At the r2SCAN+rVV10 level, Ta₂IrTe₆ (C2/m, #12) shows an incompressibility of 46 GPa.

According to r2SCAN+U, NiIn₂O₅ (P1̄, #2) (remark: the magnetic order is undecided) has a magnetic moment of 0.12 Bohr magnetons per atom.